crystal & space group & method & result \\
\hline
Cu$_3$(AsO$_4$)$_2$ (copper(II) orthoarsenate) & P-1 & DFT-r2SCAN & mean Cu on-site force constant 209 N/m; mean As on-site force constant 726 N/m; mean O on-site force constant 267 N/m \\
Ta$_3$W$_3$B$_4$ & Amm2 & DFT-r2SCAN & ratio of absorption cross-section to particle volume for a small sphere suspended in water at wavelengths of 400 to 700 nm 11 μm²/μm³; ratio of absorption cross-section to particle volume for a small sphere suspended in water at wavelengths of 700 to 1350 nm 4.5 μm²/μm³ \\
Hg$_7$S$_3$Te$_4$ & Imm2 & MACE-MPA-0 (machine-learned potential) & wavenumber of the lowest-lying optical phonon at the Brillouin zone centre (negative if imaginary) 16.68 cm-1 \\
Co$_2$(PO$_4$)(OH) (cobalt hydroxide phosphate) & Pnnm & r2SCAN+U & hydrogen electric field gradient (V$_{zz}$) 4.30 ×10²¹ V/m²; η$_Q$(H) 0.02; size of the H NMR quadrupolar coupling C$_Q$ 0.297 MHz; highest pure quadrupole resonance frequency of hydrogen 0.224 MHz; phosphorus electric field gradient (V$_{zz}$) 0.94 ×10²¹ V/m²; η$_Q$(P) 0.01 \\